Computed values

| Formula | Symmetry | Method | Colour CIELAB (L*) | Colour CIELAB (a*) | Colour CIELAB (b*) | Colour CIELAB (C*) |
|---|---|---|---|---|---|---|
| AlAg2Mg2 | Immm, orthorhombic | r2SCAN meta-GGA | 83 | 0.00 | -8 | 8 |
| Pt9Sc2Sb | P4/mmm, tetragonal | r2SCAN meta-GGA | 81 | -3 | -2 | 4 |
| GaRu6Ti5 | Immm, orthorhombic | r2SCAN meta-GGA | 81 | -2 | -1 | 2 |
| KTl2Sb | Cmcm | r2SCAN+rVV10 | 76 | -1 | -6 | 6 |
| Ba3Sr3Ag4 | Amm2 | r2SCAN meta-GGA | 79 | 5 | 6 | 8 |
| tungsten diphosphide (WP2) | Cmc2_1, orthorhombic | r2SCAN meta-GGA | 75 | -3 | 3 | 4 |
| IrLa6P2S3 | C2/m, monoclinic | r2SCAN+rVV10 | 60 | -5 | -7 | 8 |
| Bi3O5 | C2/m, monoclinic | r2SCAN meta-GGA | 49 | 0.00 | -6 | 6 |